First-principles data

TiAu₂ (space group No. 139) by r²SCAN → unit cell volume (Z = 2) 101.3 Å³
Li₂Sn₅ (space group No. 127) by PET-OMAD-S (machine-learned potential) → unit cell volume (Z = 2) 320.2 Å³
Y2SeO5 (space group Aem2) by r2SCAN+rVV10 → unit cell volume (Z = 8) 909.2 Å³
Ba₂SrTi₃O₉ (space group No. 38) by MACE-MPA-0 (machine-learned potential) → unit cell volume (Z = 2) 392.7 Å³, volume per atom 13.09 Å³
KRh(CN)2 (space group Cmcm) by r²SCAN → unit cell volume 399.4 Å³, number of atoms in the cell 24
Mg6ZnHgSe6Te2 (space group Cm) by PBEsol → unit cell volume 880.0 Å³, number of formula units Z 2
TiMg (space group No. 187) by EAM (force field) → unit cell volume 39.08 Å³, number of atoms in the cell 2
CHOF₃ (space group No. 36) by r2SCAN+rVV10 → unit cell volume 250.1 Å³, number of atoms in the cell 24
Ti₃Sn₈TaO₁₆ (space group No. 21) by r2SCAN+U → unit cell volume 884.8 Å³, number of formula units Z 2
ZrIrBi (space group No. 216) by r²SCAN → unit cell volume 267.5 Å³, number of formula units Z 4
Tl₂Gd₃Cu₅S₈ (space group No. 8) by r²SCAN → unit cell volume (36 atoms) 747.4 Å³
In₂Al₂Te₅S (space group No. 8) by r2SCAN+D3(BJ) → unit cell volume 630.1 Å³, number of formula units Z 2, volume per atom 31.51 Å³